Simulation summary

Task: estimate the r²SCAN result for Cu2Sc6O [#14].
Answer: number of interstitial electrons per formula unit 0.68

Task: estimate the r2SCAN with HSE06 band edges result for Ge on B's site in KBH4 [P42/nmc].
Answer: N_unpaired (q = +1) 0.00, N_unpaired (q = 0) 1 and N_unpaired (q = -1) 0.00

Q: What does perturbation theory (r2SCAN) give for chalcopyrite copper gallium telluride [#122]?
A: The ion-clamped dielectric constant passed to AMSET is 11.5.

Task: estimate the r²SCAN result for RuCo3Hf2 [#194].
Answer: Hf 5d orbital occupancy per atom 3.1, centre of gravity of the occupied Hf 5d states with respect to the Fermi energy -2.79 eV, Co 3d orbital occupancy per atom 7.8, centre of gravity of the occupied Co 3d states with respect to the Fermi energy -2.57 eV, Ru 4d orbital occupancy per atom 7.4 and centre of gravity of the occupied Ru 4d states with respect to the Fermi energy -2.87 eV

Task: estimate the r²SCAN result for CdSiAsP [#24] (remark: signs depend on the cell's orientation).
Answer: purely electronic Pockels coefficient r63 3.53 pm/V, purely electronic Pockels coefficient r41 3.59 pm/V and purely electronic Pockels coefficient r52 3.61 pm/V

Q: What does r²SCAN give for Ti4AlSe8 [#216]?
A: The Al 3p orbital occupancy per atom is 1.6, the Ti 3d orbital occupancy per atom is 2.7, the centre of gravity of the occupied Ti 3d states with respect to the Fermi energy is -2.59 eV, the Se 4p orbital occupancy per atom is 4.6 and the centre of gravity of the occupied Se 4p states with respect to the Fermi energy is -3.36 eV.

Q: What does SevenNet-l3i5 (machine-learned potential) give for Co5Cu [P-6m2]?
A: The cell volume per atom is 11.0 Å³ per atom.

Q: What does r2SCAN+rVV10 give for Pb3Fr4Cl10 [#139]?
A: The cell volume per atom is 37.1 Å³ per atom.

Task: estimate the r2SCAN with HSE06 band edges result for Al on Zn's site in Mg2ZnSeS2 [Cmc21] (in the growth that favours it most) (remark: further charges may be stable).
Answer: defect formation energy of the +1 charge state for EF at the valence band edge -2.45 eV and defect formation energy of the -1 charge state for EF at the valence band edge 5.09 eV

Task: estimate the r²SCAN result for CoTa5 [#65].
Answer: energy width ΔE of the hyperbolic window 0.00 eV and mean imaginary dielectric constant ε₂ due to interband transitions at wavelengths of 800 to 2500 nm 45

Task: estimate the HSE06 result for B substituting for N in Cr3PtN [Pm-3m] (1 in 8) (remark: doubtful: the cells may be in different spin or electronic states, so their differences needn't come from the stated change).
Answer: M_tot per cell 90.97 μ_B

Task: estimate the r²SCAN result for the (010) η2-AlCu surface (AlCu-terminated, with AlCu beneath).
Answer: work function 4.74 eV